First-principles data

Zn3STe2 (P6_3mc) was studied in Stillinger-Weber (force field), where its stiffness matrix element C44 equals 25.58 GPa, its ν_VRH equals 0.329, its isotropic aggregate VP equals 4.889 km/s, its S-wave velocity of the polycrystalline material equals 2.468 km/s and its elastic-constant Debye temperature TD equals 279.9 K. Within r2SCAN+rVV10, C28H26Cu2N6S4 (P-1) is found to have an elastic tensor component C11 of 16.6 GPa, an elastic tensor component C12 of 13.1 GPa, an elastic tensor component C13 of 13.7 GPa, an elastic tensor component C22 of 24.7 GPa, an elastic tensor component C23 of 13.0 GPa and an elastic tensor component C33 of 46.8 GPa. Within HSE06+D3, AuAsS2 (Pm) (using the AuPS2 cell parameters) is found to have a lowest zone-centre optic mode frequency (negative when imaginary) of 77.20 cm^-1. Ni2Nb (Fd-3m) was studied in HSE, where its heat of formation equals 0.00 eV per atom. Sn(SO4)2·2H2O (P2_1/c) was studied in r2SCAN+rVV10 shifted to the HSE06 gap, where its zero-frequency electronic refractive index equals 1.62, its high-frequency dielectric constant equals 2.63, its index of refraction n for 589 nm light equals 1.64, its long-wavelength birefringence equals 0.035, its refractive-index anisotropy at 589 nm equals 0.036 and its Abbe value equals 68. Mg14SiSb (P-6m2) was studied in r²SCAN (remark: metallic, and in good metals electrons carry most of the heat), where its bulk/shear modulus ratio equals 2.27, its longitudinal speed of sound equals 5.49 km/s, its shear sound velocity equals 2.89 km/s, its Debye sound velocity vD equals 3.24 km/s, its Debye temperature (ΘD) equals 345 K and its κL,min equals 0.80 W/mK. Within r²SCAN, Mg3RhAu (Cmcm) is found to have an orbital-resolved DOS at EF for Rh 4d (eV⁻¹ per Rh atom) of 0.62 and an orbital-resolved DOS at EF for Au 5d (eV⁻¹ per Au atom) of 0.070. AlFe5Mn2 (I4/mmm) was studied in r²SCAN, where its heat of formation equals -0.04 eV per atom.